According to MACE-MPA-0 (machine-learned potential), ordered PbZr0.5Ti0.5O3 [Cm] has a bulk modulus B0 of 96 GPa. Measurements on PbZr0.5Ti0.5O3 (alloy) find a bulk modulus of 76 GPa (ceramic, sample possibly porous).